DFT results

When ZrMnRu2 [P4/mmm] is calculated with r2SCAN+SOC, the spin magnetisation is 0.67 T.
When MnTiV2O6 [P1] is calculated with r2SCAN+SOC, the spin magnetisation is 0.11 T.